DFT results

According to optB88-vdW, TiHfSe2Te2 (P2/m, no. 10) has a lowest zone-center optical phonon frequency (negative if imaginary) of -109.9 cm-1.

According to HSE06+D3, BCl3 (P6_3/m, no. 176) (at 2 gigapascals) has a lowest zone-center optical phonon frequency (negative if imaginary) of 50.53 cm-1.

At the r²SCAN level, Y2ZnO4 (Fd-3m, no. 227) shows a lowest zone-center optical phonon frequency (negative if imaginary) of 45.94 cm-1, a mean electronic dielectric constant ε_∞ of 3.881, an orientationally averaged refractive index in the long-wavelength limit of 1.970 and a signed birefringence (n_ε − n_ω) of 0.000.

At the r2SCAN+D3(BJ) level, Au2SiTe3 (Cmc2_1, no. 36) shows a lowest zone-center optical phonon frequency (negative if imaginary) of 17.01 cm-1.

According to MACE-MPA-0 (machine-learned potential), HfSi2C3 (P3m1, no. 156) has a lowest zone-center optical phonon frequency (negative if imaginary) of 53.24 cm-1.

According to r²SCAN, Ga2SiSe (I-42d, no. 122) (under biaxial strain of -0.5% in the (100) plane) has a lowest zone-center optical phonon frequency (negative if imaginary) of 73.50 cm-1, a mean electronic dielectric constant ε_∞ of 11.02 and an orientationally averaged refractive index in the long-wavelength limit of 3.320.

According to HSE, InMoTiC (P6_3mc, no. 186) has a lowest zone-center optical phonon frequency (negative if imaginary) of 69.11 cm-1.

At the HSE level, Al2In2P3As (R3m, no. 160) (under biaxial strain of +1.5% in the (0001) plane) shows a lowest zone-center optical phonon frequency (negative if imaginary) of 44.79 cm-1.

According to Stillinger-Weber (force field), Cd7S2Te5 (R3m) has a lowest zone-center optical phonon frequency (negative if imaginary) of 24.84 cm-1.

At the GGA-PBEsol level, Al2W3Si4 (C2, no. 5) shows a lowest zone-center optical phonon frequency (negative if imaginary) of 113.9 cm-1, an electron-phonon coupling strength λ of 0.351 and an electron mean free path (EMFP) at 300 K of 5.673 nm.

At the r²SCAN level, MoP (Cmcm) shows a lowest zone-center optical phonon frequency (negative if imaginary) of -46.40 cm-1.

At the GFN1-xTB (tight binding) level, Ga4PAs2Sb (Amm2) shows a lowest zone-center optical phonon frequency (negative if imaginary) of 27.24 cm-1.